NpCs$_3$O$_2$Cl$_4$ (space group C2/c) by r2SCAN+U => field gradient Vzz (O) 2.12 ×10²¹ V/m², field gradient's asymmetry (O) 0.07, quadrupole coupling size (O) 1.31 MHz, highest NQR line (O) 0.394 MHz
AgBrCl (space group Cm) by r2SCAN+rVV10 => field gradient Vzz (Cl) -12.5 ×10²¹ V/m², field gradient's asymmetry (Cl) 0.08, quadrupole coupling size (Cl) 24.7 MHz, highest NQR line (Cl) 12.4 MHz
Au$_{11}$PtBa (space group C2/m) by DFT (r2SCAN) => field gradient Vzz (Ba) -2.43 ×10²¹ V/m², field gradient's asymmetry (Ba) 0.20, quadrupole coupling size (Ba) 13.9 MHz, highest NQR line (Ba) 6.99 MHz
Pd$_2$CaSi$_2$ (space group I4/mmm) by DFT (r2SCAN) => field gradient Vzz (Ca) -0.34 ×10²¹ V/m², field gradient's asymmetry (Ca) 0.00, quadrupole coupling size (Ca) 0.334 MHz, highest NQR line (Ca) 0.072 MHz, field gradient Vzz (Si) 0.64 ×10²¹ V/m², field gradient's asymmetry (Si) 0.00
AlZnPt (space group Cmcm) by DFT (r2SCAN) => field gradient Vzz (Zn) 9.81 ×10²¹ V/m², field gradient's asymmetry (Zn) 0.23, quadrupole coupling size (Zn) 28.9 MHz, highest NQR line (Zn) 8.59 MHz, field gradient Vzz (Al) -0.52 ×10²¹ V/m², field gradient's asymmetry (Al) 0.62
La3Pd2Au (space group R-3c) by DFT (r2SCAN) => field gradient Vzz (La) -4.49 ×10²¹ V/m², field gradient's asymmetry (La) 0.87, quadrupole coupling size (La) 22.4 MHz, highest NQR line (La) 4.41 MHz, field gradient Vzz (Pd) -8.21 ×10²¹ V/m², field gradient's asymmetry (Pd) 0.00
MoFeLaCaO$_6$ (space group Pc) by r2SCAN+U => field gradient Vzz (Ca) -2.03 ×10²¹ V/m², field gradient's asymmetry (Ca) 0.31, quadrupole coupling size (Ca) 2.01 MHz, highest NQR line (Ca) 0.426 MHz, field gradient Vzz (La) -10.2 ×10²¹ V/m², field gradient's asymmetry (La) 0.66
WO$_2$IBr (space group Cc) by r2SCAN+rVV10 => field gradient Vzz (Br) 28.1 ×10²¹ V/m², field gradient's asymmetry (Br) 0.01, quadrupole coupling size (Br) 210 MHz, highest NQR line (Br) 105 MHz
PuNa3Sb2Te6 (space group No. 12) by r2SCAN+rVV10 => field gradient Vzz (Sb) -1.40 ×10²¹ V/m², field gradient's asymmetry (Sb) 0.32, quadrupole coupling size (Sb) 18.4 MHz, highest NQR line (Sb) 5.42 MHz
AlMnEu$_3$S$_7$ (space group P6$_3$) by DFT (r2SCAN) => field gradient Vzz (Mn) -0.15 ×10²¹ V/m², field gradient's asymmetry (Mn) 0.00, quadrupole coupling size (Mn) 1.20 MHz, highest NQR line (Mn) 0.359 MHz, field gradient Vzz (Al) -0.35 ×10²¹ V/m², field gradient's asymmetry (Al) 0.00
YMgPt2 (space group P4/mmm) by DFT (r2SCAN) => field gradient Vzz (Mg) 0.50 ×10²¹ V/m², field gradient's asymmetry (Mg) 0.00, quadrupole coupling size (Mg) 2.42 MHz, highest NQR line (Mg) 0.726 MHz
Mo$_2$InScO$_8$ (space group P$\bar{3}$m1) by r2SCAN+U => field gradient Vzz (Sc) -0.91 ×10²¹ V/m², field gradient's asymmetry (Sc) 0.00, quadrupole coupling size (Sc) 4.86 MHz, highest NQR line (Sc) 1.04 MHz, field gradient Vzz (In) -4.77 ×10²¹ V/m², field gradient's asymmetry (In) 0.00
C$_6$H$_5$Cl$_2$NO (space group P2$_1$/c) by r2SCAN+rVV10 => field gradient Vzz (O) -14.4 ×10²¹ V/m², field gradient's asymmetry (O) 0.26, quadrupole coupling size (O) 8.93 MHz, highest NQR line (O) 2.64 MHz, field gradient Vzz (N) 1.87 ×10²¹ V/m², field gradient's asymmetry (N) 0.18
Sr$_3$Na$_6$P$_4$S$_{16}$ (space group R3m) by DFT (r2SCAN) => field gradient Vzz (Na) -0.81 ×10²¹ V/m², field gradient's asymmetry (Na) 0.53, quadrupole coupling size (Na) 2.03 MHz, highest NQR line (Na) 1.06 MHz, field gradient Vzz (Sr) -5.56 ×10²¹ V/m², field gradient's asymmetry (Sr) 0.71
FeBON (space group P4/nmm) by DFT (r2SCAN) => field gradient Vzz (O) -6.44 ×10²¹ V/m², field gradient's asymmetry (O) 0.00, quadrupole coupling size (O) 3.99 MHz, highest NQR line (O) 1.20 MHz, field gradient Vzz (N) -0.13 ×10²¹ V/m², field gradient's asymmetry (N) 0.00
Ni$_9$CoGe$_2$ (space group P4/mmm) by DFT (r2SCAN) => field gradient Vzz (Co) -5.34 ×10²¹ V/m², field gradient's asymmetry (Co) 0.00, quadrupole coupling size (Co) 54.3 MHz, highest NQR line (Co) 11.6 MHz, field gradient Vzz (Ge) 0.46 ×10²¹ V/m², field gradient's asymmetry (Ge) 0.00
PdScY$_2$O (space group P4/mmm) by DFT (r2SCAN) => field gradient Vzz (Y) -0.39 ×10²¹ V/m², field gradient's asymmetry (Y) 0.69, field gradient Vzz (Sc) -6.12 ×10²¹ V/m², field gradient's asymmetry (Sc) 0.00, quadrupole coupling size (Sc) 32.6 MHz, highest NQR line (Sc) 6.98 MHz
Zn$_3$Ni$_{20}$P$_6$ (space group Fm$\bar{3}$m) by DFT (r2SCAN) => field gradient Vzz (P) 1.94 ×10²¹ V/m², field gradient's asymmetry (P) 0.00
CoNi4Pt3 (space group C2/m) by DFT (r2SCAN) => field gradient Vzz (Co) 4.10 ×10²¹ V/m², quadrupole coupling size (Co) 41.6 MHz, highest NQR line (Co) 8.85 MHz
NbBiBaO6 (space group No. 163) by DFT (r2SCAN) => field gradient Vzz (O) 7.16 ×10²¹ V/m², field gradient's asymmetry (O) 0.29, quadrupole coupling size (O) 4.43 MHz, highest NQR line (O) 1.31 MHz
Pd$_9$Hf$_2$Te (space group P4/mmm) by DFT (r2SCAN) => field gradient Vzz (Hf) -0.52 ×10²¹ V/m², field gradient's asymmetry (Hf) 0.00, quadrupole coupling size (Hf) 42.6 MHz, highest NQR line (Hf) 9.14 MHz
CuPSe2 (space group Pnma) by DFT (r2SCAN) => field gradient Vzz (Cu) -3.03 ×10²¹ V/m², field gradient's asymmetry (Cu) 0.53, quadrupole coupling size (Cu) 16.1 MHz, highest NQR line (Cu) 8.43 MHz, field gradient Vzz (P) -2.70 ×10²¹ V/m², field gradient's asymmetry (P) 0.50
RbAgF4 (space group I4/mcm) by DFT (r2SCAN) => field gradient Vzz (F) 21.5 ×10²¹ V/m², field gradient's asymmetry (F) 0.02
SnIn$_2$Lu (space group P4/mmm) by DFT (r2SCAN) => field gradient Vzz (Lu) 2.80 ×10²¹ V/m², field gradient's asymmetry (Lu) 0.00, quadrupole coupling size (Lu) 237 MHz, highest NQR line (Lu) 50.7 MHz, field gradient Vzz (In) 8.61 ×10²¹ V/m², field gradient's asymmetry (In) 0.50
PdCoTi (space group C2/m) by DFT (r2SCAN) => field gradient Vzz (Ti) -0.86 ×10²¹ V/m², field gradient's asymmetry (Ti) 0.17, quadrupole coupling size (Ti) 5.14 MHz, highest NQR line (Ti) 1.10 MHz, field gradient Vzz (Co) 2.37 ×10²¹ V/m², field gradient's asymmetry (Co) 0.43
KDyC$_2$O$_6$ (space group C2/c) by DFT (r2SCAN) => field gradient Vzz (K) 0.88 ×10²¹ V/m², field gradient's asymmetry (K) 0.30, quadrupole coupling size (K) 1.29 MHz, highest NQR line (K) 0.655 MHz, field gradient Vzz (C) 2.90 ×10²¹ V/m², field gradient's asymmetry (C) 0.24
VBaTlS$_4$ (space group P2$_1$/m) by r2SCAN+rVV10 => field gradient Vzz (V) -1.58 ×10²¹ V/m², field gradient's asymmetry (V) 0.15, quadrupole coupling size (V) 1.99 MHz, highest NQR line (V) 0.425 MHz
CoBa$_3$Sb$_2$O$_9$ (space group P$\bar{3}$m1) by r2SCAN+U => field gradient Vzz (Co) 8.70 ×10²¹ V/m², field gradient's asymmetry (Co) 0.00, quadrupole coupling size (Co) 88.3 MHz, highest NQR line (Co) 18.9 MHz, field gradient Vzz (Sb) 5.02 ×10²¹ V/m², field gradient's asymmetry (Sb) 0.03
Gd$_4$Si$_2$O$_7$S$_3$ (space group I4$_1$/amd) by DFT (r2SCAN) => field gradient Vzz (Si) -2.62 ×10²¹ V/m², field gradient's asymmetry (Si) 0.97
Fe$_3$La$_2$B$_5$ (space group C2) by DFT (r2SCAN) => field gradient Vzz (La) -20.4 ×10²¹ V/m², field gradient's asymmetry (La) 0.34, quadrupole coupling size (La) 102 MHz, highest NQR line (La) 21.5 MHz
Hg$_2$As$_3$Cl (space group C2/c) by r2SCAN+rVV10 => field gradient Vzz (Cl) -2.28 ×10²¹ V/m², field gradient's asymmetry (Cl) 0.24, quadrupole coupling size (Cl) 4.51 MHz, highest NQR line (Cl) 2.27 MHz
CuNi$_2$Mg$_3$ (space group Cmmm) by DFT (r2SCAN) => field gradient Vzz (Ni) -0.05 ×10²¹ V/m², field gradient's asymmetry (Ni) 0.35, quadrupole coupling size (Ni) 0.198 MHz, highest NQR line (Ni) 0.101 MHz, field gradient Vzz (Cu) 1.64 ×10²¹ V/m², field gradient's asymmetry (Cu) 0.03